r2SCAN+rVV10 run on K4AmP2S8 (Ibam) finished: unit cell volume (Z = 4) = 1512 Å³
PET-OMAD-S (machine-learned potential) run on Cd2GeLi4S8Sn (#6) finished: volume of the conventional unit cell = 345.7 Å³, number of atoms in the cell = 16
PBEsol run on GaInN2 (#122) finished: unit-cell volume = 212.7 Å³, number of formula units Z = 4
mBEEF run on Al3NiTa2 (#166) finished: cell volume V (hexagonal axes, 18 atoms) = 258.2 Å³, volume per atom = 14.35 Å³
r2SCAN run on Au7Ga4La3 (#12) finished: unit cell volume (28 atoms) = 586.3 Å³
rVV10 run on Mo2Se3Te (#8) finished: unit cell volume = 563.4 Å³, number of atoms in the cell = 24
MACE-MPA-0 (machine-learned potential) run on NiRu (#156) finished: unit cell volume (Z = 4) = 100.6 Å³
LDA run on AgY (#221) finished: cell volume = 44.21 Å³, number of atoms in the cell = 2
r2SCAN run on Sn2Zr (#140) finished: cell volume = 321.7 Å³, number of formula units Z = 4, volume per atom = 26.81 Å³
LDA run on Pt2S3Se5W2 (#6) finished: volume of the unit cell = 226.5 Å³, number of formula units Z = 1
r2SCAN run on GeLa7N5 (#63) finished: conventional cell volume (Z = 4) = 1097 Å³
r2SCAN run on Bi2Li2Th (#164) finished: unit cell volume (5 atoms) = 143.3 Å³
r2SCAN+rVV10 run on ZnInGaBr4 (P21/m) finished: unit cell volume = 426.9 Å³, number of formula units Z = 2, volume per atom = 30.49 Å³
r2SCAN+U+rVV10 run on AgBr6Na2Ni (#1) finished: volume of the conventional unit cell = 259.9 Å³, number of formula units Z = 1, volume per atom = 25.99 Å³
SG4 run on FMg6NSi2 (#225) finished: conventional cell volume (Z = 4) = 617.6 Å³
r2SCAN run on GeHfSe (#129) finished: unit cell volume = 113.0 Å³, number of formula units Z = 2
MACE-MPA-0 (machine-learned potential) run on La2RuAlO6 (C2/m) finished: volume of the conventional unit cell (20 atoms) = 239.9 Å³
r2SCAN+rVV10 run on RbBa2PuBr8 (Pmmm) finished: unit cell volume = 431.3 Å³, number of atoms in the cell = 12
PBE run on Au3GePb (#99) finished: unit cell volume (Z = 1) = 110.2 Å³
optB88-vdW run on F4MoN2 (#2) finished: conventional cell volume (7 atoms) = 110.3 Å³
r2SCAN run on Rb2PtAu2 (Cmcm) finished: unit-cell volume (20 atoms) = 569.8 Å³, volume per atom = 28.49 Å³
rev-vdW-DF2 run on Mo2TaSe2Te4 (P3m1) finished: unit cell volume = 224.1 Å³, number of atoms in the cell = 9
PBEsol run on TiCoCuIn (F-43m) finished: volume of the conventional unit cell (16 atoms) = 224.0 Å³
r2SCAN+D4 run on SrSi2 (P4332) finished: cell volume (Z = 4) = 276.8 Å³, volume per atom = 23.07 Å³